According to r²SCAN, LiHoS$_2$ in R$\bar{3}$m, no. 166 (remark: 4f levels left out) has a ΔE$_{hull}$ of 0.0 meV/atom and a ρ$_{calc}$ of 4.87 g cm⁻³.
At the r²SCAN level, Rb$_4$CaPu$_3$O$_{12}$ in Im$\bar{3}$m, no. 229 shows a ΔE$_{hull}$ of 0.0 meV/atom, a cohesive energy E$_c$ of 5.09 eV/atom, a ρ$_{calc}$ of 6.83 g cm⁻³ and an E$_{form}$ (SOC) of -2.713 eV/atom.